DFT results

At the r2SCAN meta-GGA level, GaScIn2N4 (space group Cm) (+1% biaxial strain in the (100) plane) shows a strain energy of 3.146 meV atom⁻¹ and a half-trace of the in-plane stress tensor (compression negative) of 4.286 GPa.